First-principles data

[r²SCAN] actinium platinum silicide (Ac3Pt4Si) [P-6, No. 174]: cell volume (8 atoms) = 210.2 Å³
[PBE0] lithium silver gold fluoride (LiAg7Au8F32) [I422, No. 97]: unit cell volume = 1479 Å³, number of formula units Z = 2, volume per atom = 15.41 Å³
[r²SCAN] Ni-Pd-Al compound NiPdAl2 [P4/mmm, No. 123]: volume of the unit cell = 51.92 Å³, number of formula units Z = 1
[r2SCAN+rVV10] bismuth scandate [R3c, No. 161]: volume of the conventional unit cell (hexagonal axes, Z = 6) = 406.2 Å³, volume per atom = 13.54 Å³